Calculations on HfMnPt2 (P4/mmm) with WC yield a unit-cell volume of 61.84 Å³, a number of atoms in the cell of 4 and a volume per atom of 15.46 Å³.

Calculations on Ge1 Mg1 Se2 (P4/mmm, no. 123) with r²SCAN+rVV10 yield a unit cell volume of 84.57 Å³ and a number of atoms in the cell of 4.

Calculations on As1 Ge2 Te3 Y6 (C2/m, no. 12) with r²SCAN+rVV10 yield a cell volume V (24 atoms) of 651.4 Å³.

Calculations on Sc4 Se1 Te5 (C2, no. 5) with PET-OMAD-S (machine-learned potential) yield a cell volume V of 565.7 Å³ and a number of formula units Z of 2.

With MACE-MPA-0 (machine-learned potential), we obtain for Ni5 Pd1 Si3 (Amm2, no. 38) a volume of the conventional unit cell (18 atoms) of 209.2 Å³.

Calculations on rock salt SrSe (Fm-3m, no. 225) with r²SCAN+D4 yield a cell volume V of 244.8 Å³ and a number of atoms in the cell of 8.

With vdW-DF-cx, we obtain for B2 IrAl (Pm-3m, no. 221) a conventional cell volume (2 atoms) of 26.96 Å³ and a volume per atom of 13.48 Å³.

Calculations on Ag2 S1 Te2 (C2/m, no. 12) with r²SCAN yield a unit cell volume (20 atoms) of 546.4 Å³.

With r²SCAN+D3, we obtain for SiB6 (Pm-3m) (remark: D3 may have made this false) a volume of the unit cell of 69.65 Å³, a number of formula units Z of 1 and a volume per atom of 9.950 Å³.

With PBE+D3(BJ), we obtain for Br4 Nb2 S3 Se1 (Cm, no. 8) a cell volume V (Z = 2) of 482.1 Å³ and a volume per atom of 24.11 Å³.

With r²SCAN, we obtain for C3 Sn5 (R3m, no. 160) a cell volume V (hexagonal axes, Z = 3) of 494.8 Å³.

With SevenNet-0 (machine-learned potential), we obtain for Na4 O5 Te1 (P-1, no. 2) a unit cell volume (Z = 2) of 256.0 Å³.

With LAK, we obtain for chalcopyrite CdSiP2 a unit cell volume (Z = 4) of 350.6 Å³.

Calculations on Fe2 Ti1 Zr1 (P4/mmm, no. 123) with r²SCAN yield a unit cell volume of 56.82 Å³ and a number of atoms in the cell of 4.

With r²SCAN, we obtain for Ag3 P1 Se4 (P-43m, no. 215) a volume of the unit cell of 201.7 Å³, a number of atoms in the cell of 8 and a volume per atom of 25.21 Å³.

Calculations on B2 Ce1 Co3 (P6/mmm, no. 191) with r²SCAN+rVV10 yield a unit cell volume (6 atoms) of 65.28 Å³.